Calculations on NbTiC (space group P4/nmm) with DFT (PBEsol) yield a unit-cell volume of 79.75 Å³ and a number of atoms in the cell of 6.